Crystal, Symmetry, System, Functional, Remark, Result, measured
Ta2Se3S6, "P-1, triclinic", -, r2SCAN+rVV10 shifted to the HSE06 gap, -, refractive index n at 19° from [010] (λ = 589 nm) 3.12; refractive index at 589 nm at 34° to the c axis 3.87; n(589 nm) at 30° from the a axis 4.29, -
AlN, -, +1.12% shear strain between [11-20] and [1-100], HSE06, -, computed VBM–CBM gap 5.62 eV, unstrained AlN (P63mc): band gap = 6.3 eV (direct)
Hf2ON2, I4/mmm, Fe on Hf's site, r2SCAN with HSE06 band edges, -, "E_ZPL (electron capture, initial charge 0) 1.73 eV; relaxation energy for electron capture in charge state 0 0.78 eV; average phonon energy for electron capture in charge state 0 76 meV; lower bound on the electron–phonon coupling strength (Huang–Rhys S) for electron capture at defect charge 0 10.4; Eem (radiative e⁻ capture, initial charge 0) 0.94 eV", -
YMgIr, "Pnma, orthorhombic", -, r²SCAN, -, yttrium 4d occupation number per atom 2.1; Y 4d-band center vs. EF (occupied states) -2.55 eV; iridium 5d occupation number per atom 8.5; Ir 5d-band center vs. EF (occupied states) -2.40 eV, -
Na2CuZnF8, "Cmmm, orthorhombic", -, r²SCAN, -, μ0M 0.078 T; P(EF) 100 %, -
Sc3HfCu4, "R-3m, rhombohedral", -, r²SCAN, -, electronic density of states at the Fermi level N(EF) 0.70 per eV per atom, -
TaV3Pd4, I4mm, -, LDA, doubtful: it includes the strain energy of another functional's geometry, heat of formation -0.19 eV/atom, -
Na2RuBr6, "P21/c, monoclinic", -, r2SCAN+rVV10, -, avg. spin mag. moment per Ru (own + induced) 2 μB, -
V6WRe, "P4/mmm, tetragonal", -, r²SCAN, -, electronic density of states at the Fermi level N(EF) 1.12 per eV per atom, -
PtAuF6, "C2/c, monoclinic", -, r²SCAN, -, theoretical density 6.96 g/cm³, -
Ga2AlTe3, "C2/m, monoclinic", -, r2SCAN+rVV10 and r2SCAN, -, αh 0.396; hole polaron binding energy 11 meV; polaron effective mass mp* (holes) 0.43 m0; average LO phonon energy 26 meV, -
Mg8TiMo15O32, "C2/m, monoclinic", -, r2SCAN+U, -, heat of formation -2.30 eV/atom, -
K2Mg2AsP, "P4mm, tetragonal", Co replacing Mg (CoMg), HSE06, -, (−1/0) level relative to the valence band maximum 1.80 eV; (−1/0) level's depth below the conduction band minimum 0.47 eV, -
hcp Dy, P63/mmc, -, r²SCAN, -, electronic density of states at the Fermi level N(EF) 0.87 per eV per atom, -
CdBeS2, "I-42d, tetragonal", carriers: electrons, a thermal average over PBEsol's bands (fitted to HSE06's), -, conduction-band conductivity mass m*σ based on HSE06 band energies 0.293 m0, -
Fe8Ni2Ge, "C2/m, monoclinic", -, r²SCAN, -, site-resolved magnetic moment (Ni) 0.83 μB; site-resolved magnetic moment (Ge) -0.10 μB, -